Calculated properties

Task: estimate the r2SCAN shifted to the HSE06 gap result for tetragonal KLi2AsO4 (I-42m).
Answer: energy at which direct absorption first reaches 1 per micrometre 6.49 eV, calculated E_onset − Eg 0.27 eV, energy at which direct absorption first reaches 10 per micrometre 7.05 eV, direct optical absorption coefficient α at λ = 589 nm 0.00 per μm and photovoltaic efficiency limit of a 0.5 μm film from direct optical transitions 0.0 %

Q: What does r2SCAN give for monoclinic FeNiP4 (P2/m)?
A: The magnetization M is 0.00 Bohr magnetons per atom.

Task: estimate the r2SCAN+rVV10 result for monoclinic RbNaLa2Br8 (P2/m).
Answer: occupied Br 4p band center relative to the valence band maximum -1.05 eV

Task: estimate the r2SCAN result for a neutral O vacancy (next to 1 Ge and 3 Zn) in Zn4SnGeO8 (C2/m) (28-atom cell, from the pure elements).
Answer: E_f 4.50 eV

Task: estimate the HSE06 result for cubic CsYbCl3 (uniaxially strained by +2.4% along [110]).
Answer: calculated minimum direct band gap 3.123 eV

Task: estimate the PBEsol result for the (010) surface of CuGeNO (Pmc21) (20.2 Å film).
Answer: surface energy 1.40 J/m2

Q: What does r2SCAN+rVV10 give for hexagonal TiSTe (P-6m2)?
A: The magnetization M is 0.02 Bohr magnetons per atom.

Task: estimate the r2SCAN+rVV10 with HSE06 band edges result for a vacancy on the arsenic sublattice (V_As) in monoclinic Ge2SiAs3 (C2/m) (4i, frac. coords. 0.34 0 0.95, growth conditions minimizing the defect's E_form).
Answer: defect formation energy at the valence band maximum (q = +1) 2.40 eV, defect formation energy at the valence band maximum (q = 0) 2.30 eV, defect formation energy at the valence band maximum (q = -1) 2.66 eV, defect formation energy at the valence band maximum (q = -2) 3.48 eV and defect formation energy at the valence band maximum (q = -3) 4.64 eV